First-principles data

Compound  Space group  Method  Result
cubic Co2ZnGe  Fm-3m  PBE  unit-cell volume (16 atoms) 189.7 Å³
TaRuPt4  F-43m  r2SCAN  unit cell volume (Z = 4) 387.1 Å³; volume per atom 16.13 Å³
monoclinic PtY2P2S  Pm  r2SCAN+rVV10  volume of the conventional unit cell 234.5 Å³; number of formula units Z 2
monoclinic AuNaCaGeS4  C2  r2SCAN  cell volume (Z = 2) 377.7 Å³; volume per atom 23.61 Å³
D024 Pd3Hf  P63/mmc  PBE0  cell volume (Z = 4) 252.8 Å³
VFeAs2  P21/m  r2SCAN  unit-cell volume 122.0 Å³; number of atoms in the cell 8
orthorhombic ordered Cd0.6Hg0.4S0.8Te0.2  Imm2  r2SCAN  cell volume V (20 atoms) 547.8 Å³
trigonal MgBi2I2  P-3m1  r2SCAN+rVV10  unit-cell volume (5 atoms) 184.7 Å³
orthorhombic Ni2La2O5  Pbam  r2SCAN+U  unit cell volume (18 atoms) 227.7 Å³
tetragonal Pd15CaNa4  P4/mmm  BEEF-vdW  volume of the conventional unit cell (20 atoms) 343.2 Å³
orthorhombic Au6Ag2Rh  Immm  PBEsol  volume of the unit cell 300.4 Å³; number of formula units Z 2; volume per atom 16.69 Å³
ScInN2  P-4m2  r2SCAN  volume of the unit cell 60.29 Å³; number of formula units Z 1
rhombohedral AgCa2LiCl6  R3  AM05  volume of the unit cell (hexagonal axes, Z = 3) 732.4 Å³
NaCl-type tin(II) selenide  -  MACE-MPA-0 (machine-learned potential)  volume of the unit cell 221.0 Å³; number of atoms in the cell 8; volume per atom 27.63 Å³
rhombohedral GaTi2C  R-3m  PBEsol  unit-cell volume (hexagonal axes, Z = 3) 159.8 Å³; volume per atom 13.32 Å³
Ni7PtSi8  P-1  r2SCAN  conventional cell volume 394.9 Å³; number of formula units Z 2
tetragonal ordered GeS0.25Se0.75  P4/mmm  PBE  cell volume (8 atoms) 177.9 Å³
cubic NiSeTe  P213  LDA  cell volume 216.9 Å³; number of formula units Z 4; volume per atom 18.08 Å³
Ba3V2O3S4  P63  r2SCAN  unit cell volume (24 atoms) 536.6 Å³
SC16 gallium(III) arsenide  -  r2SCAN  unit cell volume (Z = 8) 337.3 Å³
monoclinic Na2C2O5  P21  PBEsol  volume of the conventional unit cell (18 atoms) 211.7 Å³; volume per atom 11.76 Å³
rhombohedral Ni9CaSr2  R3m  r2SCAN  unit cell volume (hexagonal axes) 540.0 Å³; number of atoms in the cell 36
rhombohedral NiCo2Rh3  R32  SevenNet-0 (machine-learned potential)  volume of the unit cell (hexagonal axes, 18 atoms) 228.9 Å³
tetragonal GaPt2Ag  I4/mmm  r2SCAN  conventional cell volume 122.7 Å³; number of atoms in the cell 8
tetragonal CuRhZr4  P4/mmm  r2SCAN  volume of the conventional unit cell (Z = 1) 116.3 Å³
trigonal CdMgSrCl6  P-31c  r2SCAN+rVV10  volume of the conventional unit cell (Z = 2) 466.9 Å³
cubic SnY6GeC2  Fm-3m  PBEsol  volume of the conventional unit cell 884.8 Å³; number of formula units Z 4
ZnHg8S3Te6  P31m  PET-OMat-S (machine-learned potential)  volume of the unit cell (18 atoms) 588.1 Å³
rhombohedral HfCdN2  R-3m  PET-OMat-S (machine-learned potential)  cell volume V (hexagonal axes) 182.3 Å³; number of formula units Z 3
tetragonal ordered Sr0.5Ca0.5PbS2  P4/nmm  r2SCAN  cell volume V (16 atoms) 418.2 Å³
monoclinic Nb2TaC2  C2/m  HSE12s  cell volume (10 atoms) 126.7 Å³
α-titanium  P63/mmc  EAM (force field)  cell volume V 35.73 Å³; number of atoms in the cell 2; volume per atom 17.86 Å³